DFT results

crystal	symmetry	theory	remark	result
trigonal MgSr3Si2O8	P-3m1, #164	r2SCAN	-	E_above_hull 6 meV per atom; cohesion energy 6.05 eV atom⁻¹; density 4.40 g/cc
monoclinic CoLi2F5	C2/c, #15	r2SCAN+U	-	E_above_hull 4 meV per atom; density 3.42 g/cc
In2Sn2Te5	C2/m	r2SCAN+rVV10	-	E_above_hull 98 meV per atom; cohesion energy 3.01 eV atom⁻¹; density 5.68 g/cc; formation energy per atom including spin-orbit coupling -0.254 eV atom⁻¹
orthorhombic MnBaGeS4	Fdd2, #43	r2SCAN+rVV10	-	E_above_hull 0.0 meV per atom; cohesion energy 4.44 eV atom⁻¹; density 3.63 g/cc
rhombohedral AlBa2TeO6	R-3m, #166	r2SCAN	-	E_above_hull 102 meV per atom; cohesion energy 5.20 eV atom⁻¹; density 6.13 g/cc; formation energy per atom including spin-orbit coupling -2.498 eV atom⁻¹
CaBi2ZrO6	R3	r2SCAN	-	E_above_hull 46 meV per atom; cohesion energy 5.33 eV atom⁻¹; density 7.09 g/cc; formation energy per atom including spin-orbit coupling -2.301 eV atom⁻¹
O3-type CrKO2	-	r2SCAN+U	-	E_above_hull 0.0 meV per atom; density 4.25 g/cc
BaRhF6	R-3	r2SCAN	-	E_above_hull 0.0 meV per atom; cohesion energy 4.35 eV atom⁻¹; density 5.20 g/cc
rhombohedral OsMgF6	R-3, #148	r2SCAN	-	E_above_hull 0.0 meV per atom; cohesion energy 4.49 eV atom⁻¹; density 5.35 g/cc; formation energy per atom including spin-orbit coupling -2.616 eV atom⁻¹
triclinic C15H19CuN3O2	P-1, #2	r2SCAN+rVV10	-	E_above_hull 210 meV per atom; cohesion energy 4.72 eV atom⁻¹; density 1.65 g/cc
Fr3Cm(PO4)2	P-3m1	r2SCAN	-	E_above_hull 9 meV per atom; density 6.89 g/cc; total magnetic moment 0.00 μB per formula unit; formation energy per atom including spin-orbit coupling -2.662 eV atom⁻¹
monoclinic GaCs3S3	C2/m, #12	r2SCAN+rVV10	-	E_above_hull 0.0 meV per atom; cohesion energy 3.44 eV atom⁻¹; density 3.92 g/cc
Pb5GeSe6	C2/m	r2SCAN+rVV10	-	E_above_hull 33 meV per atom; cohesion energy 3.55 eV atom⁻¹; density 7.88 g/cc; formation energy per atom including spin-orbit coupling -0.479 eV atom⁻¹
Eu2GdUO6	Fm-3m	r2SCAN+U	-	E_above_hull 231 meV per atom; density 8.01 g/cc
C9H10	P21/c	r2SCAN+rVV10	-	E_above_hull 142 meV per atom; cohesion energy 4.91 eV atom⁻¹; density 1.20 g/cc
K2CaCuBr5	Cmc21	r2SCAN+rVV10	-	E_above_hull 6 meV per atom; cohesion energy 3.47 eV atom⁻¹; density 3.67 g/cc
rhombohedral Zr3PrF15	R3m, #160	r2SCAN	4f levels left out	E_above_hull 16 meV per atom; density 4.26 g/cc
orthorhombic PuICl2	Cmcm, #63	r2SCAN+rVV10	-	E_above_hull 12 meV per atom; cohesion energy 4.08 eV atom⁻¹; density 6.75 g/cc; formation energy per atom including spin-orbit coupling -2.093 eV atom⁻¹
Sr2Cu2GaAlO7	Ima2	r2SCAN	-	E_above_hull 78 meV per atom; cohesion energy 5.10 eV atom⁻¹; density 5.29 g/cc
triclinic C17H13F4NOS	P-1, #2	r2SCAN+rVV10	-	E_above_hull 238 meV per atom; cohesion energy 5.08 eV atom⁻¹; density 1.67 g/cc
monoclinic Cu6TeSe2	C2/c, #15	r2SCAN	-	E_above_hull 87 meV per atom; cohesion energy 3.45 eV atom⁻¹; density 7.03 g/cc; formation energy per atom including spin-orbit coupling -0.041 eV atom⁻¹
monoclinic SnMg5Cl12	C2/m, #12	r2SCAN+rVV10	-	E_above_hull 35 meV per atom; cohesion energy 3.60 eV atom⁻¹; density 2.63 g/cc; formation energy per atom including spin-orbit coupling -2.024 eV atom⁻¹
monoclinic C7H16NPSi	P21/m, #11	r2SCAN+rVV10	-	E_above_hull 166 meV per atom; cohesion energy 4.15 eV atom⁻¹; density 1.13 g/cc
orthorhombic HfInCuSeS2	Cmcm, #63	r2SCAN	-	E_above_hull 105 meV per atom; cohesion energy 4.54 eV atom⁻¹; density 6.25 g/cc; formation energy per atom including spin-orbit coupling -1.020 eV atom⁻¹